At the r²SCAN level, monoclinic In₆AlPAs₆ (Cm) shows a volume of the conventional unit cell of 760.5 Å³ and a number of formula units Z of 2. At the r²SCAN level, TaMn2Pd9 (P4/mmm) shows a unit-cell volume of 180.0 Å³, a number of atoms in the cell of 12 and a volume per atom of 15.00 Å³.